Computed values

Calculations on RbZnCl3 [Cmc21] with r2SCAN+rVV10 yield a ρ of 3.12 g/cm^3, a signed distance to the hull of all other phases (positive above) of 5 meV per atom and a cohesion energy of 3.11 eV/atom.
With r2SCAN+rVV10, we obtain for alpha-MgCl2 [R-3m, #166] (T = 600 K) an intragrain lattice thermal conductivity along a for a grain size of 100 nm of 4.2 W m⁻¹ K⁻¹, a lattice thermal conductivity along the b axis within a single 100 nm grain of 4.2 W m⁻¹ K⁻¹ and a lattice thermal conductivity along the c axis within a single 100 nm grain of 0.54 W m⁻¹ K⁻¹.
Calculations on Y4InSi3 [Pmm2, #25] with r²SCAN yield a Drude plasma energy ħΩ_p of 3.45 eV, a r.m.s. Fermi speed of 4.53 ×10⁵ m/s, a ρ0λ product of 19.3 ×10⁻¹⁶ Ω m², a minimum plasma frequency of 1.87 eV, a ħω_p (max) of 5.04 eV and a ρ0λ along the best axis of 8.86 ×10⁻¹⁶ Ω m².
Calculations on Cs2RbAgF6 [Fm-3m, #225] (lattice fixed to that of Cs2RbCuF6) with vdW-DF-cx (remark: doubtful: a missing or small moment may come from starting with too little spin, or none) yield a density of electronic states g(E) within roughly 0.2 eV on either side of the Fermi level of 0.897 states/eV per atom.
Calculations on the (012) surface of S [Pnnm] with r2SCAN+D4 yield a surface energy per unit area of 0.12 J/m2.
With r²SCAN, we obtain for MoTc4Si3 [I4/mcm, #140] a cell volume per atom of 13.4 Å3/atom.
Calculations on W19S36 [R3, #146] with HSE yield a calculated bandgap of 1.15 eV.
Calculations on K5VI8 [Cmmm, #65] with r2SCAN+U+rVV10 yield a volume magnetization μ0M of 0.036 T.
Calculations on BaIr4S8 [C2/m, #12] with r²SCAN yield a closest Ir–S contact distance of 2.27 angstrom and a closest Ba–S contact distance of 3.14 angstrom.
With r2SCAN+rVV10, we obtain for a cubic LaZn(110)/monoclinic Y2SiO5(20-1) stack a shortest film–substrate distance of 2.34 angstrom and an interfacial dipole shift of 0.57 eV.
Calculations on Ca3MgGa2 [P4/mmm, #123] with r²SCAN yield a Ga quadrupolar coupling constant CQ (absolute value) of 5.55 MHz and a highest NQR transition frequency for Ga of 2.77 MHz.
With rVV10, we obtain for I8BrCl3 [P1, #1] a lowest optical phonon frequency at Γ (imaginary shown as negative) of 16.31 1/cm.
With r²SCAN, we obtain for ZnInPSe [R3m, #160] a ρ of 4.93 g/cm^3, a signed distance to the hull of all other phases (positive above) of 19 meV per atom and a cohesion energy of 3.04 eV/atom.
Calculations on C6H20N2O9Pt [P-1, #2] with r2SCAN+rVV10 yield a calculated smallest valence-to-conduction band separation at the same k-point of 3.24 eV and a calculated fundamental gap including spin–orbit effects of 3.27 eV.
Calculations on ordered Hf1.5Ti0.5CSe [P3m1, #156] with r²SCAN yield a Drude plasma energy ħΩ_p of 2.80 eV, a r.m.s. Fermi speed of 4.82 ×10⁵ m/s, a ρ0λ product of 34.6 ×10⁻¹⁶ Ω m², a minimum plasma frequency of 2.10 eV, a ħω_p (max) of 3.08 eV and a ρ0λ along the best axis of 28.0 ×10⁻¹⁶ Ω m².
With r²SCAN, we obtain for InAsO3 [R3m, #160] (remark: signs depend on the cell's orientation) a linear electrooptic coefficient r33 (ionic term) of -0.72 pm/V, a linear electrooptic coefficient r22 (ionic term) of -0.91 pm/V, a linear electrooptic coefficient r51 (ionic term) of -0.13 pm/V and a linear electrooptic coefficient r13 (ionic term) of -0.17 pm/V.